La3Mg2Pt3In (space group Amm2); r2SCAN; reflectivity for light of wavelength 450 nm 41 %; reflectivity for light of wavelength 550 nm 53 %; reflectivity for light of wavelength 633 nm 58 %; reflectivity for light of wavelength 650 nm 57 %